Zr2GaN (space group R-3m) by r²SCAN -> unit cell volume (hexagonal axes) 192.7 Å³, number of formula units Z 3
CsCdSb (space group P4/nmm) by WC -> unit cell volume (6 atoms) 212.2 Å³
ZnGa2S2TeSe (space group P1) by r²SCAN -> unit cell volume 169.5 Å³, number of formula units Z 1, volume per atom 24.21 Å³
Be3Mn4Si3O12S (space group P-43n) by revPBE -> unit cell volume (Z = 2) 587.4 Å³
MnCoB (space group Cmcm) by r²SCAN -> unit cell volume (Z = 4) 113.8 Å³
AgCuSnBi (space group P3m1) by GGA-PBEsol -> unit cell volume 86.77 Å³, number of formula units Z 1
SrCu2O2 (space group C2/m) by r²SCAN -> unit cell volume 331.8 Å³, number of formula units Z 4
Y2PtTe (space group R-3m) by SevenNet-0 (machine-learned potential) -> unit cell volume (hexagonal axes) 339.7 Å³, number of formula units Z 3
Sr2YTaO6 (space group P21/c) by r²SCAN -> unit cell volume (Z = 2) 281.8 Å³
WMoNi2 (space group Pmm2) by LAK -> unit cell volume 53.91 Å³, number of atoms in the cell 4
CsSrTaS4 (space group P21/m) by r2SCAN+rVV10 -> unit cell volume 433.9 Å³, number of atoms in the cell 14
Ba2MgCa (space group Imm2) by HSE -> unit cell volume 355.9 Å³, number of formula units Z 2
ScWGe2 (space group Pnma) by r²SCAN -> unit cell volume (Z = 12) 830.9 Å³, volume per atom 17.31 Å³
Ba2MnZn2As2O2 (space group I4/mmm) by r²SCAN -> unit cell volume 347.9 Å³, number of atoms in the cell 18, volume per atom 19.33 Å³
MnTaO4 (space group I41md) by r2SCAN+U -> unit cell volume 269.5 Å³, number of atoms in the cell 24
SrCaMgAsP (space group Cmc21) by PET-OMAD-S (machine-learned potential) -> unit cell volume 497.2 Å³, number of atoms in the cell 20, volume per atom 24.86 Å³